DFT (r2SCAN) run on amorphous Si0.8Ga0.2O1.9 on InAs (remark: a learned potential made the glass; this method failed its lab check) finished: gate dielectric density = 2.540 g/cm3, insulator's high-frequency relative permittivity ε_∞ = 2.227
DFT (r2SCAN) run on amorphous Al0.5P0.5O1.22N0.52 on 4H-SiC (remark: a learned potential made the glass) finished: gate dielectric density = 2.44 g/cm3, insulator's high-frequency relative permittivity ε_∞ = 2.58
DFT (r2SCAN) run on amorphous Zr0.6Ba0.4O1.6 on 4H-SiC (remark: a learned potential made the glass) finished: gate dielectric density = 4.97 g/cm3, insulator's high-frequency relative permittivity ε_∞ = 3.67